1. MnPdO₄ (C2/m): r²SCAN+U+rVV10 rms vibrational amplitude of Mn in the a direction at 298 K 0.089 Å, Mn rms displacement from equilibrium along b, ⟨u_b²⟩^(1/2), at 298 K 0.055 Å, root-mean-square displacement of manganese along the c axis at 298 K 0.055 Å, rms vibrational amplitude of Pd in the a direction at 298 K 0.086 Å, Pd rms displacement from equilibrium along b, ⟨u_b²⟩^(1/2), at 298 K 0.051 Å, root-mean-square displacement of palladium along the c axis at 298 K 0.051 Å
2. α-divanadium carbide: r2SCAN rms vibrational amplitude of V in the a direction at 298 K 0.057 Å, V rms displacement from equilibrium along b, ⟨u_b²⟩^(1/2), at 298 K 0.056 Å, root-mean-square displacement of vanadium along the c axis at 298 K 0.057 Å, rms vibrational amplitude of C in the a direction at 298 K 0.062 Å, C rms displacement from equilibrium along b, ⟨u_b²⟩^(1/2), at 298 K 0.062 Å, root-mean-square displacement of carbon along the c axis at 298 K 0.059 Å